Calculations on Sn<sub>4</sub>Ni<sub>4</sub>Sr<sub>3</sub> [I-43m, No. 217] with r2SCAN yield a net magnetic moment of 2.0 μB per formula unit. With PBEsol, we obtain for Co3Pd [Pmmn] (remark: another spin order may be lower) a net magnetic moment of 5.52 μB per formula unit.